Compound & Space group & System & Method & Result & expt. \\
\hline
Al7PdLa2 & P-4m2, tetragonal & - & r²SCAN & energy above hull (E_hull) 54 meV per atom; cohesive energy per atom 4.27 eV atom⁻¹; total DOS at the Fermi energy 0.32 per eV per atom; γ_bare 7.5 mJ/(mol K²); ρ_calc 4.61 g/cm³ & - \\
RhMnHf2 & P4/mmm, tetragonal & - & PET-OMAD-S (machine-learned potential) & lowest zone-centre optic mode frequency (negative when imaginary) 82.68 cm⁻¹; average linear thermal expansion coefficient at 300 K 7.961 ppm/K; CTE perpendicular to c at 300 K 8.736 ppm/K; CTE ∥ c at 300 K 6.410 ppm/K; Grüneisen parameter at 300 K 1.688; heat capacity Cp at 300 K 96.04 J/(mol K) & - \\
TaIrCo4 & F-43m & -1.5% biaxial strain in the (001) plane & PBEsol+DMFT & electronic heat capacity coefficient 69.48 mJ/(mol K²) & - \\
BiMnK & P4/nmm, tetragonal & - & r²SCAN+rVV10 & heat capacity at constant volume (50 K) 36.6 J/(mol K); heat capacity at constant volume (100 K) 60.0 J/(mol K); heat capacity at constant volume (200 K) 70.5 J/(mol K); heat capacity at constant volume (298 K) 72.9 J/(mol K); heat capacity at constant volume (600 K) 74.4 J/(mol K); heat capacity at constant volume (1000 K) 74.7 J/(mol K) & - \\
Co5Mo & Cmmm, orthorhombic & -1.5% equibiaxial strain in (100) & PBEsol+DMFT & electronic heat capacity coefficient 46.026 mJ/(mol K²) & - \\
Ba4SrIn2 & R-3m & - & r²SCAN & energy above hull (E_hull) 44 meV per atom; cohesive energy per atom 2.46 eV atom⁻¹; total DOS at the Fermi energy 0.94 per eV per atom; γ_bare 15.47 mJ/(mol K²); ρ_calc 4.55 g/cm³ & - \\
Zr3CBi & Cmmm, orthorhombic & - & r²SCAN & energy above hull (E_hull) 85 meV per atom; cohesive energy per atom 6.02 eV atom⁻¹; total DOS at the Fermi energy 0.63 per eV per atom; γ_bare 7.35 mJ/(mol K²); ρ_calc 8.18 g/cm³; E_form (SOC) -0.612 eV atom⁻¹ & - \\
Pd2Sr2Ba & P4/mbm, tetragonal & - & r²SCAN & energy above hull (E_hull) 61 meV per atom; cohesive energy per atom 3.23 eV atom⁻¹; total DOS at the Fermi energy 0.25 per eV per atom; γ_bare 2.90 mJ/(mol K²); ρ_calc 5.57 g/cm³ & - \\
In2Pd9Sb & P4/mmm, tetragonal & - & r²SCAN & energy above hull (E_hull) 15 meV per atom; cohesive energy per atom 4.15 eV atom⁻¹; total DOS at the Fermi energy 0.53 per eV per atom; γ_bare 15.0 mJ/(mol K²); ρ_calc 11.29 g/cm³; E_form (SOC) -0.458 eV atom⁻¹ & - \\
zircon-type ScVO4 & I41/amd & - & GGA-PBEsol & lowest zone-centre optic mode frequency (negative when imaginary) 97.49 cm⁻¹; average linear thermal expansion coefficient at 300 K 5.480 ppm/K; Grüneisen parameter at 300 K 1.005; heat capacity Cp at 300 K 111.06 J/(mol K); S_298.15 110.88 J/(mol K) & linear thermal expansion coefficient = 3.9 10⁻⁶/K (zircon, along a, 293 to 1473 K, high-temperature XRD) \\
Pt8Ni & I4/mmm, tetragonal & - & r²SCAN & energy above hull (E_hull) 30 meV per atom; cohesive energy per atom 5.58 eV atom⁻¹; total DOS at the Fermi energy 0.88 per eV per atom; γ_bare 18.72 mJ/(mol K²); ρ_calc 19.78 g/cm³; E_form (SOC) 0.001 eV atom⁻¹ & - \\
ZnMgTeSe & R3m, rhombohedral & - & r²SCAN, quasi-harmonic to first order, at constant pressure, with the electrons' part, if any & CP (r²SCAN, T = 300 K) 94.8 J/(mol K) & - \\
AgIrMg4 & C2/m, monoclinic & - & r²SCAN & energy above hull (E_hull) 52 meV per atom; cohesive energy per atom 3.06 eV atom⁻¹; total DOS at the Fermi energy 0.29 per eV per atom; γ_bare 4.08 mJ/(mol K²); ρ_calc 6.11 g/cm³; E_form (SOC) -0.242 eV atom⁻¹ & - \\
Nb4Sn3 & I4/mmm & - & PBEsol+DMFT & electronic heat capacity coefficient 17.577 mJ/(mol K²) & - \\
RhNiY2B2N2 & P-4m2, tetragonal & - & r²SCAN & energy above hull (E_hull) 0.0 meV per atom; cohesive energy per atom 6.31 eV atom⁻¹; total DOS at the Fermi energy 0.32 per eV per atom; γ_bare 6.08 mJ/(mol K²); ρ_calc 6.77 g/cm³ & - \\
Ir8Fe3 & C2/m, monoclinic & - & PBEsol+DMFT & electronic heat capacity coefficient 54.23 mJ/(mol K²) & - \\